Simulation summary

Compound & Symmetry & Case & Functional & Remark & Result & experiment \\
\hline
GeO2 & Ama2 & holes & r²SCAN + spin-orbit coupling & The holes are so heavy that they may hop rather than move in bands, which the calculation assumes & maximum S²σ/τ at 600 K 9.2 ×10¹⁰ W/(m K² s); maximum S²σ/τ at 900 K 9.1 ×10¹⁰ W/(m K² s) & - \\
chalcopyrite ZnSnP2 & I-42d & S substituting for P, 1 in 16 & HSE & - & computed largest eigenvalue gap in the neighborhood of the Fermi level 1.270 eV; computed occupied-unoccupied gap 0.000 eV & undoped ZnSnP2 (I-42d): band gap 1.66 eV \\
PbGaIO6 & P312 & - & r²SCAN shifted to the HSE06 gap & - & absorption threshold for vertical transitions at α = 1 μm⁻¹ 3.54 eV; computed onset–gap separation (E_onset − E_gap) 0.39 eV; absorption threshold for vertical transitions at α = 10 μm⁻¹ 3.95 eV; direct absorption coefficient at 589 nm 0.00 per μm; η_max of an ideal 0.5 μm thick solar cell (direct transitions only) 1.0 % & - \\
Na4NiRhO6 & C2 & - & r²SCAN+U & - & atomic volume 11 Å^3/atom & - \\